Simulation summary

Calculations on orthorhombic ordered Sr₀.₅Ca₀.₅Ge [Pmc2₁, no. 26] with r²SCAN yield a reflectivity (450 nm) of 41 %, a reflectivity (550 nm) of 47 %, a reflectivity (633 nm) of 41 % and a reflectivity (650 nm) of 40 %. Calculations on monoclinic KNaZrSe₃ [C2/c, no. 15] with r2SCAN+rVV10 yield an electric field gradient (EFG) Vzz at potassium nuclei of -0.80 ×10²¹ V/m², an asymmetry parameter of the electric field gradient at K of 0.90, a magnitude of the K quadrupole coupling constant of 1.16 MHz, a highest K NQR frequency of 0.657 MHz, an electric field gradient (EFG) Vzz at sodium nuclei of -0.45 ×10²¹ V/m² and an asymmetry parameter of the electric field gradient at Na of 0.39. With r2SCAN+rVV10, we obtain for non-crystalline In₂O₃-Ga₂O₃-ZnO-SnO₂ (molar ratio 35.4:18.5:30.8:15.4) (remark: a learned potential made the glass) a specific mass of 6.24 g cm⁻³. With r2SCAN with hybrid band edges, we obtain for a-Nb₀.₅Ti₀.₅O₁.₃₇N₀.₅₉ in contact with gallium nitride (remark: a learned potential made the glass; this method failed a lab check: barrier for electrons) an electron tunneling barrier of 0.071 eV.